First-principles data

Cu3ScSe3 [R-3]
functional: DFT-r2SCAN
Sc NQCC (absolute value): 3.12 MHz
highest NQR transition frequency for Sc: 0.669 MHz
Se-site V_zz: 3.25 ×10²¹ V/m²
EFG asymmetry parameter η at the Se site: 0.46

monoclinic EuTcP2O8 [No. 12]
functional: DFT-r2SCAN
Tc NQCC (absolute value): 17.0 MHz
highest NQR transition frequency for Tc: 2.83 MHz
P-site V_zz: -2.38 ×10²¹ V/m²
EFG asymmetry parameter η at the P site: 0.13

tetragonal Cu4Sb [No. 87]
functional: DFT-r2SCAN
Sb NQCC (absolute value): 46.0 MHz
highest NQR transition frequency for Sb: 13.8 MHz

hexagonal AlAuNiZr [No. 187]
functional: DFT-r2SCAN
Al NQCC (absolute value): 13.9 MHz
highest NQR transition frequency for Al: 4.16 MHz

hexagonal In3Pt2NiMg3 [No. 189]
functional: DFT-r2SCAN
Ni NQCC (absolute value): 12.2 MHz
highest NQR transition frequency for Ni: 6.08 MHz
In-site V_zz: -7.35 ×10²¹ V/m²
EFG asymmetry parameter η at the In site: 0.47
In NQCC (absolute value): 137 MHz
highest NQR transition frequency for In: 22.5 MHz

monoclinic CoO2 [No. 12]
functional: r2SCAN+U+rVV10
O NQCC (absolute value): 1.60 MHz
highest NQR transition frequency for O: 0.479 MHz

CsBeAsO4 [Pna21]
functional: DFT-r2SCAN
Be NQCC (absolute value): 0.104 MHz
highest NQR transition frequency for Be: 0.059 MHz
As-site V_zz: 1.20 ×10²¹ V/m²
EFG asymmetry parameter η at the As site: 0.24
As NQCC (absolute value): 8.99 MHz
highest NQR transition frequency for As: 4.54 MHz

SrAlVO5 [C2/c]
functional: DFT-r2SCAN
Al NQCC (absolute value): 23.1 MHz
highest NQR transition frequency for Al: 6.83 MHz
V-site V_zz: 2.12 ×10²¹ V/m²
EFG asymmetry parameter η at the V site: 0.84
V NQCC (absolute value): 2.67 MHz
highest NQR transition frequency for V: 0.529 MHz

rhombohedral Bi2In2Pd3 [No. 166]
functional: r2SCAN+rVV10
Bi NQCC (absolute value): 350 MHz
highest NQR transition frequency for Bi: 58.4 MHz

rhombohedral Al4AuGdGe2 [No. 166]
functional: DFT-r2SCAN
Ge NQCC (absolute value): 15.3 MHz
highest NQR transition frequency for Ge: 2.55 MHz

La2Pd3ZnGe4 [P-4m2]
functional: DFT-r2SCAN
Zn NQCC (absolute value): 6.29 MHz
highest NQR transition frequency for Zn: 1.89 MHz

monoclinic TiSrRbCl6 [No. 9]
functional: r2SCAN+U+rVV10
Sr NQCC (absolute value): 20.7 MHz
highest NQR transition frequency for Sr: 3.40 MHz
Ti-site V_zz: 8.92 ×10²¹ V/m²
EFG asymmetry parameter η at the Ti site: 0.13
Ti NQCC (absolute value): 53.2 MHz
highest NQR transition frequency for Ti: 11.4 MHz

Na(H2)(SH) [Pmc21]
functional: r2SCAN+rVV10
S NQCC (absolute value): 30.9 MHz
highest NQR transition frequency for S: 15.5 MHz

tetragonal Ni7TiSb2As2 [No. 139]
functional: DFT-r2SCAN
Sb NQCC (absolute value): 46.9 MHz
highest NQR transition frequency for Sb: 14.1 MHz
As-site V_zz: -7.72 ×10²¹ V/m²
EFG asymmetry parameter η at the As site: 0.00
As NQCC (absolute value): 58.1 MHz
highest NQR transition frequency for As: 29.0 MHz

beta-TiCl3 [P63/mcm]
functional: r2SCAN+U+rVV10
Cl NQCC (absolute value): 13.8 MHz
highest NQR transition frequency for Cl: 6.96 MHz

BaPt2Ga [Pmmn]
functional: DFT-r2SCAN
Ga NQCC (absolute value): 32.6 MHz
highest NQR transition frequency for Ga: 16.4 MHz

rhombohedral TaBSe [No. 166]
functional: r2SCAN+rVV10
B NQCC (absolute value): 0.456 MHz
highest NQR transition frequency for B: 0.228 MHz
Se-site V_zz: -4.39 ×10²¹ V/m²
EFG asymmetry parameter η at the Se site: 0.00

tetragonal ordered Ba0.5Ca0.5RhGe [No. 99]
functional: r2SCAN+rVV10
Ca NQCC (absolute value): 0.706 MHz
highest NQR transition frequency for Ca: 0.151 MHz
Rh-site V_zz: 1.16 ×10²¹ V/m²
EFG asymmetry parameter η at the Rh site: 0.92

tetragonal Pd4Mg3Sc [No. 123]
functional: DFT-r2SCAN
Pd NQCC (absolute value): 66.0 MHz
highest NQR transition frequency for Pd: 18.1 MHz

monoclinic MoCa2SrO6 [No. 14]
functional: DFT-r2SCAN
Ca NQCC (absolute value): 3.14 MHz
highest NQR transition frequency for Ca: 0.615 MHz
Mo-site V_zz: -4.53 ×10²¹ V/m²
EFG asymmetry parameter η at the Mo site: 0.51
Mo NQCC (absolute value): 2.41 MHz
highest NQR transition frequency for Mo: 0.691 MHz

orthorhombic TaInBi2O7 [No. 74]
functional: DFT-r2SCAN
Ta NQCC (absolute value): 1289 MHz
highest NQR transition frequency for Ta: 276 MHz

orthorhombic PdSr2Ba3 [No. 71]
functional: DFT-r2SCAN
Pd NQCC (absolute value): 5.52 MHz
highest NQR transition frequency for Pd: 1.58 MHz

orthorhombic GaNiLa [No. 62]
functional: DFT-r2SCAN
Ni NQCC (absolute value): 6.68 MHz
highest NQR transition frequency for Ni: 3.36 MHz
Ga-site V_zz: -4.20 ×10²¹ V/m²
EFG asymmetry parameter η at the Ga site: 0.05
Ga NQCC (absolute value): 17.4 MHz
highest NQR transition frequency for Ga: 8.69 MHz

tetragonal ZnPt2PdMg2Sc2 [No. 115]
functional: DFT-r2SCAN
Mg NQCC (absolute value): 1.10 MHz
highest NQR transition frequency for Mg: 0.327 MHz
Pd-site V_zz: 0.10 ×10²¹ V/m²
EFG asymmetry parameter η at the Pd site: 0.00
Pd NQCC (absolute value): 1.54 MHz
highest NQR transition frequency for Pd: 0.462 MHz